DFT results

cubic ZnTe (110) with a tetragonal Ni3P (110) overlayer was studied in r2SCAN+rVV10 (remark: this method failed a lab check: work of separation), where its work of separation per unit area equals 1.07 J/m^2.
Within r2SCAN+rVV10 with HSE06 band edges, the tetragonal TiAl (101)/tetragonal RbAgO (101) interface (remark: this method failed a lab check: a barrier's change between two metals on one substrate) is found to have an n-type barrier height of 0.575 eV and a p-type barrier height of 2.31 eV.
tetragonal La2Pt4SnSb3 (No. 115) was studied in r²SCAN, where its resistivity × MFP, worst axis equals 31.5 ×10⁻¹⁶ Ω m².
Within r2SCAN with HSE06 band edges, a Ge_Be center in tetragonal Ag2BeGeSe4 (No. 82) (remark: further charges may be stable) is found to have a (0/2+) thermodynamic transition level above the valence band edge of 0.75 eV and a (0/2+) thermodynamic transition level below the conduction band edge of 0.95 eV.
Nb3Rh on N-terminated diamond(001) was studied in r²SCAN, where its areal energy density of the interface equals 2.47 J/m^2.
tetragonal Sc4MgAl3 (No. 123) was studied in r²SCAN, where its ε1 at 633 nm equals -2.5 and its imaginary part of the dielectric function at 633 nm equals 26.
Within r2SCAN+D3(BJ), monoclinic C2I4O2Pt2 (No. 15) (ε_biax = -0.8% in the (010) plane) is found to have a longest O–neighbour distance in the first coordination sphere of 1.137 Å and a perpendicular strain ε⊥ along the (010) normal of 0.957 %.
Within r2SCAN and r2SCAN+rVV10, orthorhombic Ba5In4Te4S7 (No. 44) is found to have a highest polar longitudinal optical phonon frequency of 356 cm^-1.
Within r2SCAN + SOC, monoclinic Tl2C2O4 (thallous oxalate) (No. 14) is found to have a valence-band spin-splitting energy of 0.00 meV, a coefficient α of the SOC-induced valence-band spin splitting of 0.00 eV Å, a spin-orbit-induced spin splitting in the conduction band of 0.00 meV and a spin-splitting coefficient α for conduction electrons of 0.00 eV Å.
Within PET-OMat-S (machine-learned potential), rhombohedral Bi2ScAlO6 (No. 148) is found to have a bulk modulus B0 of 122 GPa.
Within r²SCAN, hexagonal Y10Sn3As3 (No. 189) is found to have a computed E_gap with SO coupling of 0.00 eV.
tetragonal MgHgTe2 (No. 122) was studied in r2SCAN+rVV10, where its magnetization M equals 0.00 μ_B/atom.
A (112)-oriented surface of tetragonal Hf2Pd (No. 140) was studied in r²SCAN, where its workfunction equals 4.13 eV.
Within r2SCAN+rVV10, AgSCl5 (Imma) is found to have a mean Ag Bader volume of 18.8 Å3, a mean S Bader volume of 18.4 Å3 and a mean Cl Bader volume of 29.1 Å3.
A Zr_Y center in triclinic Y4Zr3O12 (No. 2) (most favourable growth environment for this defect, position 2i, (x, y, z) = (0.39, 0.7, 0.87)) was studied in r2SCAN with HSE06 band edges (remark: further charges may be stable), where its midgap formation energy equals -1.32 eV.
Within r2SCAN+rVV10, orthorhombic Cd4TeSe3 (No. 25) is found to have a G of 14.2 GPa, a Young's modulus of 39.0 GPa, a Poisson's ratio (μ) of 0.37, a density of 5.66 g/cm3, a bulk modulus B of 50.6 GPa and a universal anisotropy index (5G_V/GR + KV/KR − 6) of 1.2.
Within r²SCAN, trigonal CaLa3Al8 (No. 156) is found to have a closest Al–Al contact distance of 2.80 Å, a La–Al nearest-neighbor distance of 3.32 Å and a Ca–Al nearest-neighbor distance of 3.34 Å.
rhombohedral PbSrSbBr (No. 160) was studied in rev-vdW-DF2, where its V/N equals 35.6 A^3/atom.
Ni2CuIn (Fm-3m) was studied in HSE, where its V/N equals 13.1 A^3/atom.
Cu2Cr3AsS8 (R-3m) was studied in r²SCAN, where its G equals 43.4 GPa, its Young's modulus equals 113 GPa, its Poisson's ratio (μ) equals 0.30, its density equals 4.20 g/cm3, its bulk modulus B equals 93.4 GPa and its universal anisotropy index (5G_V/GR + KV/KR − 6) equals 0.08.
Within r2SCAN + SOC, electrons in YCu2ScTe4 (P2/m) (remark: The undoped crystal's own electrons and holes change the coefficient by 10 μV/K or more up to 10¹⁸ per cm³ at 300 K, up to 10¹⁹ at 600 K and up to 10²⁰ at 900 K, and the second set's often at heavier doping and lower temperature too. Those values, of which some even have their sign reversed, hang on the gap, and on giving electrons and holes the same relaxation time. r2SCAN usually makes a gap too narrow. HSE06 gives these bands a gap of 0.49 eV) is found to have a highest power factor normalised by the relaxation time at 300 K with a Seebeck coefficient of magnitude no less than 100 microvolts per K of 2.6 ×10¹⁰ W/(m K² s).
hexagonal HfTi2 (No. 191) was studied in r²SCAN, where its computed VBM–CBM gap equals 0.00 eV.
Within r2SCAN+rVV10, NaLuTe2 (P-3m1) is found to have a conduction-band density-of-states effective mass of 2.5 m0, an effective density of states in the conduction band at 300 K of 1e+20 per cm³, an energy distance from the lowest conduction band to the next of 1.70 eV, a hole effective mass of 0.47 m0, a mh* (DOS) of 1.1 m0 and an effective density of states at the valence band edge at 300 K of 3e+19 per cm³.
Within GGA-PBEsol, monoclinic Pd4Au2Ag3 (No. 12) is found to have a V/N of 15.7 A^3/atom.